Computed values

compound  space group  method  result
La2GaSi  P21/m  r²SCAN  Drude plasma energy ħΩ_p 2.27 eV; v$_{F}$,rms 3.63 ×10⁵ m/s; ρλ 37.5 ×10⁻¹⁶ Ω m²; minimum plasma frequency 1.22 eV; maximum plasma energy ħω_p 3.19 eV; ρ × λ (best axis) 20.1 ×10⁻¹⁶ Ω m²
Na$_{2}$AuP  Cmcm, orthorhombic  r²SCAN  rate of change of the band gap with pressure -11.4 meV/GPa; calculated band gap volume deformation potential 0.40 eV; calculated volume deformation potential of the minimum direct band gap 0.02 eV; K 34.9 GPa